When ordered Mg0.25Zn0.75Se (P-43m) is calculated with DFT-r2SCAN, the density is 4.72 g/cc, the formation energy ΔE_cp relative to the most competing phases is 14 meV per atom and the cohesion energy is 3.02 eV/atom.
When the titanium copper arsenide Ti3Cu2As4 (P-3m1) is calculated with DFT-r2SCAN, the density is 6.29 g/cc, the formation energy ΔE_cp relative to the most competing phases is 14 meV per atom, the cohesion energy is 4.39 eV/atom and the total density of states (TDOS) at E_F is 0.37 per eV per atom.
We ran DFT-r2SCAN on ScPd2Au7 (Cmmm) and found that its density is 15.93 g/cc, its cohesion energy is 3.98 eV/atom and its total density of states (TDOS) at E_F is 0.31 per eV per atom.
We ran DFT-r2SCAN on the potassium lithium cobalt hydride K2LiCoH6 (Fm-3m) and found that its density is 2.24 g/cc and its cohesion energy is 2.50 eV/atom.
When LiB6C (Amm2) is calculated with DFT-r2SCAN, the density is 2.34 g/cc, the formation energy ΔE_cp relative to the most competing phases is -35 meV per atom and the cohesion energy is 6.07 eV/atom.
We ran r2SCAN+rVV10 on the cesium tungsten sulfide CsW4S8 (P-1) and found that its density is 5.87 g/cc, its formation energy ΔE_cp relative to the most competing phases is 47 meV per atom, its cohesion energy is 5.45 eV/atom and its total density of states (TDOS) at E_F is 0.11 per eV per atom.
When Rb2MgSiO4 (I-4) is calculated with DFT-r2SCAN, the density is 3.77 g/cc and the cohesion energy is 5.05 eV/atom.
We ran r2SCAN+rVV10 on SrTe3 (Pm-3n) and found that its density is 6.38 g/cc, its cohesion energy is 3.11 eV/atom and its total density of states (TDOS) at E_F is 0.979 per eV per atom.
We ran r2SCAN+rVV10 on the potassium technetium phosphide KTcP (P4/nmm) and found that its density is 3.46 g/cc, its cohesion energy is 4.17 eV/atom and its total density of states (TDOS) at E_F is 0.672 per eV per atom.
When the lithium rhodium silicide LiRh2Si2 (P4/mbm) is calculated with DFT-r2SCAN, the density is 6.68 g/cc, the cohesion energy is 5.14 eV/atom and the total density of states (TDOS) at E_F is 0.21 per eV per atom.
We ran DFT-r2SCAN on Ti15Nd14O39S12 (Cmm2) and found that its density is 5.10 g/cc and its formation energy ΔE_cp relative to the most competing phases is 21 meV per atom.
We ran r2SCAN+rVV10 on the thallium iron gallium oxide Tl2FeGaO4 (I-4) and found that its density is 7.76 g/cc and its cohesion energy is 4.43 eV/atom.
When hexagonal caesium cadmium bromide is calculated with r2SCAN+rVV10, the density is 4.79 g/cc, the formation energy ΔE_cp relative to the most competing phases is -19 meV per atom and the cohesion energy is 2.81 eV/atom. Experiment gives it a density of 4.77 g/cm³ (hexagonal).
When the molybdenum technetium chloride MoTcCl7 (C2/m) is calculated with r2SCAN+rVV10, the density is 3.51 g/cc, the formation energy ΔE_cp relative to the most competing phases is 22 meV per atom and the cohesion energy is 3.54 eV/atom.
When Bi2Se2S (Pnma) is calculated with r2SCAN+rVV10, the density is 7.33 g/cc, the formation energy ΔE_cp relative to the most competing phases is 13 meV per atom and the cohesion energy is 3.15 eV/atom.
When RhTeI (P63mc) is calculated with r2SCAN+rVV10, the density is 7.13 g/cc and the cohesion energy is 3.66 eV/atom.
When the rubidium zinc arsenide RbZn4As3 (P4/mmm) is calculated with r2SCAN+rVV10, the density is 5.42 g/cc and the cohesion energy is 2.48 eV/atom.
When MnSO5H (C2/c) is calculated with PBE+U, the density is 2.96 g/cc.
When Pt2TeI6 (P-1) is calculated with r2SCAN+D4, the density is 6.27 g/cc and the formation energy ΔE_cp relative to the most competing phases is 63 meV per atom.
We ran DFT-r2SCAN on LuAuSi (P-6m2) and found that its density is 11.66 g/cc, its formation energy ΔE_cp relative to the most competing phases is -23 meV per atom, its cohesion energy is 4.96 eV/atom and its total density of states (TDOS) at E_F is 0.14 per eV per atom.
When the manganese rhenium chloride MnReCl6 (R3) is calculated with r2SCAN+U, the density is 3.89 g/cc and the formation energy ΔE_cp relative to the most competing phases is 36 meV per atom.
When MgCdPbZnTe4 (Cm) (2 + 2 superlattice) is calculated with DFT-PBE, the density is 5.399 g/cc, the avg. NN distance r_NN is 2.794 Å, the unit cell dimension a is 15.95 Å, the lattice constant b is 4.605 Å, the c-axis length is 15.44 Å and the conventional unit-cell parameter β is 93.50 deg.
When VTi2B3H3 (P-3m1) is calculated with DFT-PBE, the density is 4.42 g/cc, the formation energy ΔE_cp relative to the most competing phases is 40 meV per atom, the cohesion energy is 5.28 eV/atom and the total density of states (TDOS) at E_F is 0.36 per eV per atom.
When the sodium niobium nitride NaNbN2 (R-3m) is calculated with DFT-r2SCAN, the density is 5.02 g/cc and the cohesion energy is 5.26 eV/atom.
When RbAgI4O12 (C2) is calculated with DFT-r2SCAN, the density is 4.95 g/cc, the formation energy ΔE_cp relative to the most competing phases is 20 meV per atom and the cohesion energy is 2.81 eV/atom.
We ran DFT-r2SCAN on the titanium tantalum nitride Ti2Ta3N6 (C2/m) and found that its density is 10.26 g/cc, its cohesion energy is 7.15 eV/atom and its total density of states (TDOS) at E_F is 0.24 per eV per atom.
When Th2Pt5In4 (P3m1) is calculated with DFT-r2SCAN, the density is 13.07 g/cc, the formation energy ΔE_cp relative to the most competing phases is 69 meV per atom, the cohesion energy is 5.42 eV/atom and the total density of states (TDOS) at E_F is 0.40 per eV per atom.
When intermetallic LaCu3Ga2 (Cmmm) is calculated with DFT-r2SCAN, the density is 7.80 g/cc, the formation energy ΔE_cp relative to the most competing phases is 14 meV per atom, the cohesion energy is 3.94 eV/atom and the total density of states (TDOS) at E_F is 0.40 per eV per atom.
When the zinc aluminum arsenide ZnAl2As4 (Pna21) is calculated with DFT-r2SCAN, the density is 4.29 g/cc, the formation energy ΔE_cp relative to the most competing phases is 52 meV per atom and the cohesion energy is 3.28 eV/atom.
We ran DFT-r2SCAN on the barium copper oxide Ba3Cu5O10 (P-1) and found that its density is 5.32 g/cc, its formation energy ΔE_cp relative to the most competing phases is -16 meV per atom, its cohesion energy is 4.54 eV/atom and its total density of states (TDOS) at E_F is 0.13 per eV per atom.
When Sr2IrSiC6 (P-6m2) is calculated with DFT-PBEsol, the density is 5.34 g/cc and the total density of states (TDOS) at E_F is 0.33 per eV per atom.
We ran DFT-r2SCAN on Hf2MnIr (Cmcm) and found that its density is 15.24 g/cc, its cohesion energy is 6.38 eV/atom and its total density of states (TDOS) at E_F is 0.15 per eV per atom.